With r2SCAN+SOC, we obtain for trigonal BaCoRuO₆ in P312 a m_orb(Co) for M ∥ c of 0.042 μ_B, a m_orb(Ru) for M ∥ c of -0.026 μ_B, a μ_orb of Co (spins ∥ [1 1̄ 0]) of 0.019 μ_B and a μ_orb of Ru (spins ∥ [1 1̄ 0]) of -0.031 μ_B.
With HSE06, we obtain for orthorhombic Y₄N₂S₃ in Pnnm a computed energy gap of 2.12 eV.
Calculations on tetragonal La₂Ni₂O₅ in P4₂/m with r2SCAN+U yield a highest polar longitudinal optical phonon frequency of 606 cm^-1.
Calculations on cubic MgRhPdCu in F4̄3m with r2SCAN yield a 400–700 nm absorption cross section per volume of a sphere in water in the small-particle limit of 17 μm²/μm³ and a 700–1350 nm absorption cross section per volume of a sphere in water in the small-particle limit of 5.4 μm²/μm³.
With r2SCAN+rVV10, we obtain for amorphous 67.1SiO₂·22B₂O₃·11ZrO₂ (remark: a learned potential made the glass) a Cahill–Pohl κ_min at room temperature of 0.89 W/mK, a Cahill minimum lattice thermal conductivity κ_min at high temperature of 0.99 W/mK, a compressional wave velocity of 4.82 km s⁻¹ and a transverse sound velocity vt of 2.86 km s⁻¹.
With r2SCAN+rVV10, we obtain for tetragonal Y₃Ru₂ in I4/mmm a mean Y Bader volume of 18.0 Å^3 and a mean Ru Bader volume of 29.1 Å^3.
With r2SCAN, we obtain for hexagonal CuSnBi in P6₃mc a mean atomic volume of 24.8 Å³/atom.
With HSE06+SOC, we obtain for orthorhombic IrSbS in Pca2₁ a ratio of a-axis electrical conductivity to relaxation time at 900 K without doping of 0.00013 ×10¹⁸ per Ω m s, a σbb/τ at zero doping and T = 900 K of 0.00014 ×10¹⁸ per Ω m s and an intrinsic c-axis conductivity normalised by the relaxation time τ at 900 K of 0.00012 ×10¹⁸ per Ω m s.